Calculated properties

Nb12WAl3 in Pmmm, #47 by r2SCAN meta-GGA → ε′(633 nm) -6.5, imaginary relative permittivity (2nk) at 633 nm 28
La3IrS2 in I4/mmm, #139 by r2SCAN+rVV10 → interband imaginary permittivity ε″ at 0.5 eV 25, interband imaginary permittivity ε″ at 0.75 eV 12, interband imaginary permittivity ε″ at 1 eV 6.9, interband imaginary permittivity ε″ at 1.25 eV 3.9, interband imaginary permittivity ε″ at 1.5 eV 4.2, interband imaginary permittivity ε″ at 2 eV 6.3